Calculated properties

[Meep, on r2SCAN] Sc5GeS4 [I4/m, no. 87]: ER of the wire-grid polarizer (WGP) at 365 nm = 15.7 dB, 365 nm transmittance as a wire-grid polarizer = 65 %
[Meep, on r2SCAN+U] NiPtO2 [R-3m]: ER of the wire-grid polarizer (WGP) at 365 nm = 17.3 dB, 365 nm transmittance as a wire-grid polarizer = 67 %
[Meep, on r2SCAN+U with the gap of HSE06] Mo2TaO6 [P42nm, no. 102]: ER of the wire-grid polarizer (WGP) at 365 nm = 5.5 dB, 365 nm transmittance as a wire-grid polarizer = 86 %
[Meep, on r2SCAN+rVV10 with the gap of HSE06] ordered SiSb0.5As1.5 [Pbam, no. 55]: ER of the wire-grid polarizer (WGP) at 365 nm = 39.5 dB, 365 nm transmittance as a wire-grid polarizer = 55 %
[Meep, on r2SCAN] Li3Nb6O11 [P-3m1]: ER of the wire-grid polarizer (WGP) at 365 nm = 10.0 dB, 365 nm transmittance as a wire-grid polarizer = 75 %